PBE gives P in Pm-3m a conventional cell volume (1 atom) of 14.62 Å³.
r2SCAN+rVV10 gives Mg<sub>2</sub>CdO<sub>3</sub> in #164 a volume of the unit cell of 62.76 Å³ and a number of atoms in the cell of 6.
r2SCAN+rVV10 predicts that Ga4As3Se in I-42m has a volume of the unit cell (16 atoms) of 377.4 Å³.
PBEsol predicts that V<sub>3</sub>Mo<sub>3</sub>Sb<sub>2</sub> in #155 has a cell volume V (hexagonal axes, Z = 3) of 366.5 Å³.
PET-OMat-S (machine-learned potential) gives InAl<sub>3</sub>P<sub>3</sub>As in #156 a unit cell volume of 182.6 Å³ and a number of formula units Z of 1.
r2SCAN predicts that HfNb<sub>4</sub>Mn<sub>5</sub> in #123 has a volume of the conventional unit cell of 144.4 Å³ and a number of atoms in the cell of 10.
r2SCAN predicts that ZnScNb<sub>2</sub>N<sub>5</sub> in #62 has a cell volume of 864.7 Å³ and a number of formula units Z of 8.
r2SCAN gives Ru<sub>3</sub>Si<sub>4</sub> in #98 a volume of the conventional unit cell of 407.4 Å³ and a number of atoms in the cell of 28.